Calculated properties

With DFT-r2SCAN, we obtain for InSr12Ba3 (P4/mmm) a unit cell volume (16 atoms) of 865.3 Å³. With optB88-vdW, we obtain for red bronze Mo3KO9 a unit cell volume (Z = 4) of 709.3 Å³ and a volume per atom of 13.64 Å³. Calculations on GeHf3O8 (P2/m) with PET-OMat-S (machine-learned potential) yield a cell volume V (12 atoms) of 143.7 Å³. With BLYP, we obtain for AlPtCoNb (F-43m) a conventional cell volume (Z = 4) of 248.6 Å³ and a volume per atom of 15.54 Å³. With DFT-PBE, we obtain for B2 RuTi (Pm-3m) a unit-cell volume (Z = 1) of 29.25 Å³ and a volume per atom of 14.62 Å³. With DFT-PBE, we obtain for Ni3Sn-type Pt3U a conventional cell volume of 144.2 Å³ and a number of formula units Z of 2. Calculations on Al2IrRh (P4/mmm) with DFT (LDA) yield a unit-cell volume of 51.93 Å³ and a number of atoms in the cell of 4. With r²SCAN+U, we obtain for Ni2Na3SbO6 (C2/m) a conventional cell volume (Z = 2) of 259.7 Å³. Calculations on Hf2LaKO6 (P4/mmm) with MACE-MPA-0+D3(BJ) (machine-learned potential) yield a conventional cell volume (10 atoms) of 138.0 Å³. With DFT-HSE06, we obtain for AgLa (Cmcm) a unit cell volume of 234.2 Å³ and a number of formula units Z of 4. Calculations on GaAu2BaGe (F222) with rev-vdW-DF2 yield a cell volume (20 atoms) of 472.9 Å³. Calculations on ZrSSe (P3m1) with DFT (LDA) yield a unit-cell volume of 66.49 Å³, a number of atoms in the cell of 3 and a volume per atom of 22.16 Å³. With DFT (LDA), we obtain for TiHf3O8 (Amm2) a unit cell volume of 246.2 Å³, a number of formula units Z of 2 and a volume per atom of 10.26 Å³. With AM05, we obtain for PrB6 (Pm-3m) a unit cell volume (7 atoms) of 69.86 Å³. Calculations on Ga2CuAsTe2 (Cmc2_1) with r²SCAN+rVV10 yield a cell volume of 616.3 Å³ and a number of atoms in the cell of 24. With DFT-PBE, we obtain for In4FeCa (Cmcm) a unit cell volume (Z = 4) of 572.9 Å³ and a volume per atom of 23.87 Å³.